Calculated properties

We ran AMSET without the carriers' screening of phonons (r2SCAN's bands fitted to HSE06's, with spin-orbit coupling) on tetragonal ordered CuIn0.5Ga0.5Te2 [I-4] and found that its share of polar phonons in the pure crystal's scattering of holes at 600 K is 90 %, its ratio of the best axis's peak power factor with holes at 600 K by AMSET to the worst axis's at that doping is 1.0, its peak power factor with holes at 600 K by AMSET along the best axis is 27.4 μW/(cm K²), its conductivity with 10¹⁹ holes per cm³ at 600 K by AMSET is 116 S/cm and its mobility with 10¹⁹ holes per cm³ at 600 K by AMSET is 72 cm²/(V s).

When Cd2SiS4 [I-42m] is calculated with AMSET without the carriers' screening of phonons (r2SCAN's bands fitted to HSE06's, with spin-orbit coupling), the share of polar phonons in the pure crystal's scattering of holes at 600 K is 97 %, the ratio of the best axis's peak power factor with holes at 600 K by AMSET to the worst axis's at that doping is 1.2, the peak power factor with holes at 600 K by AMSET along the best axis is 3.5 μW/(cm K²), the conductivity with 10¹⁹ holes per cm³ at 600 K by AMSET is 6 S/cm and the mobility with 10¹⁹ holes per cm³ at 600 K by AMSET is 4 cm²/(V s).